Computed values

Crystal	Symmetry	Theory	Calculated band-gap energy [eV]
Sn₅In₆Sr	Immm	DFT-HSE06	0.0